First-principles data

CuMgZnF₆ [P4₂nm] / r2SCAN+U / enthalpy of formation -2.76 eV/atom
NbIr6Al5 [Immm] / r²SCAN / enthalpy of formation -0.90 eV/atom
PbCd2O4 [Pbam] / r²SCAN / enthalpy of formation -1.18 eV/atom
La2LuTh4N7 [P1] / r²SCAN / enthalpy of formation -1.72 eV/atom
Ti3FeTe6 [R-3] / vdW-DF-cx (remark: doubtful: it includes the strain energy of another functional's geometry) / enthalpy of formation -0.60 eV/atom
CsRb₂PuF₆ [P2₁/c] / r2SCAN+U / enthalpy of formation -3.41 eV/atom
HfIr₆Sn [P4/mmm] / LDA (remark: doubtful: it includes the strain energy of another functional's geometry) / enthalpy of formation -0.38 eV/atom
Sc₂TeSe [R3m] / PET-OMAD-S (machine-learned potential) / enthalpy of formation -1.48 eV/atom
Rb₄CaBr₆ [R3̄c] / r2SCAN+rVV10 / enthalpy of formation -2.10 eV/atom
NiCu₃InBi [P3m1] / r²SCAN / enthalpy of formation 0.15 eV/atom
Fr₂ScTe₃ [Cmcm] / r2SCAN+rVV10 / enthalpy of formation -1.27 eV/atom
AgAuNb₂S₄ [P3̄m1] / r²SCAN / enthalpy of formation -0.95 eV/atom
LaHfAs₂ [R3̄m] / r²SCAN / enthalpy of formation -1.47 eV/atom
Ca₃WO₆ [P2₁/c] / r2SCAN+rVV10 / enthalpy of formation -3.11 eV/atom [experiment: formation enthalpy -2933 kJ/mol, or -3.0399 eV/atom (298 K)]
α-NaVO₃ / r²SCAN / enthalpy of formation -2.50 eV/atom [experiment: formation enthalpy -1151 kJ/mol (298 K)]
Ba₄As₂ICl [P2/m] / r2SCAN+rVV10 / enthalpy of formation -1.88 eV/atom
Mn6Bi2P [P-62m], spins ferromagnetic / PBEsol / enthalpy of formation 0.15 eV/atom
Mg3InGa12 [P4/mmm] / r²SCAN / enthalpy of formation 0.01 eV/atom
PdPt₃ [Cmmm] / r²SCAN / enthalpy of formation -0.03 eV/atom
In₂Ga₃As₄Sb [I4̄m2] / r²SCAN / enthalpy of formation -0.35 eV/atom
ZrAs₂Se [P4mm] / r2SCAN+rVV10 / enthalpy of formation -0.85 eV/atom
RbSeO2Cl [P21/m] / r²SCAN / enthalpy of formation -1.30 eV/atom
LiGeSe₂ [P1̄] / r²SCAN / enthalpy of formation -0.74 eV/atom
NaMnAs₂O₇ [C2] / r2SCAN+U / enthalpy of formation -1.71 eV/atom
La₅Pd₂Ga [I4/mcm] / r²SCAN / enthalpy of formation -0.59 eV/atom
Fe6GaIn [P4/mmm] / optB86b-vdW (remark: doubtful: it includes the strain energy of another functional's geometry) / enthalpy of formation 0.02 eV/atom
LaTlS₂ [R3m] / PET-OMAD-S (machine-learned potential) / enthalpy of formation -1.39 eV/atom
Hg2SnGeSb3P [P1] / PBEsol / enthalpy of formation 0.07 eV/atom
2H-WSe₂ / r2SCAN-L / enthalpy of formation -0.58 eV/atom [experiment: formation enthalpy -185.5 kJ/mol, or -0.6409 eV/atom (powder, 298.15 K, fluorine combustion calorimetry)]
Ba₂Cu₂ZrSe₅ [C2/m] / r2SCAN+rVV10 / enthalpy of formation -1.53 eV/atom
V₃Rh₃Ir₂ [Immm] / r²SCAN / enthalpy of formation -0.43 eV/atom
defect chalcopyrite CdIn₂Te₄ [I4̄] / r²SCAN / enthalpy of formation -0.51 eV/atom